First-principles data

## B2 cesium chloride, at 1.5 GPa
hybrid DFT (HSE06) results
calculated band-gap energy: 6.52 eV
expt.: CsCl (Pm-3m) at ambient pressure: band gap = 8.3 eV

## strontium scandium phosphide (Sr₃ScP₃) (R3c)
hybrid DFT (HSE06) results
calculated band-gap energy: 1.85 eV